Simulation summary

According to HLE17, Ca2ThTeS3 (space group Amm2) has a CBM effective mass of 2.95 m_0. According to PBEsol, Cs3K2AgSb2 (space group R-3m) (-2.4% biaxial strain parallel to (10-10)) has a CBM effective mass of 0.19 m_0. According to r2SCAN+rVV10, ordered SrSe0.75S0.25 (space group P4/mmm) has a CBM effective mass of 0.40 m_0. According to PBEsol, ordered Ga0.5Al0.5P0.75Sb0.25 (space group Cmm2) has a CBM effective mass of 0.18 m_0. According to HISS, SrCaZnN2 (space group I4mm) (remark: doubtful) has a CBM effective mass of 1.28 m_0. At the r²SCAN level, Sr4MnN4 (space group P-1) shows a CBM effective mass of 1.70 m_0. At the r²SCAN level, GaAs3O9 (space group Cc) shows a CBM effective mass of 0.49 m_0. According to r2SCAN+rVV10, C5H4CdN10 (space group P-1) has a CBM effective mass of 18.00 m_0. At the r²SCAN level, Tl2Cu3PdF12 (space group C2) shows a CBM effective mass of 5.40 m_0. At the r2SCAN+rVV10 level, ScInSnI6 (space group P312) shows a CBM effective mass of 3.90 m_0. At the r²SCAN level, Al9Si2O16(BO3) (space group Cm) shows a CBM effective mass of 0.46 m_0. According to r2SCAN+U+rVV10, MgV2Br6 (space group C2/m) has a CBM effective mass of 2.90 m_0. At the r2SCAN+U+rVV10 level, MnC6O6N2H6S2F6 (space group P-1) shows a CBM effective mass of 7.60 m_0. At the r2SCAN+rVV10 level, Rb4SiS4 (space group P4_2/nmc) shows a CBM effective mass of 0.38 m_0. At the r²SCAN level, rhombohedral C3S (space group R3m) shows a CBM effective mass of 0.54 m_0. At the r2SCAN+rVV10 level, SBr3Cl (space group Pmn2_1) shows a CBM effective mass of 1.80 m_0.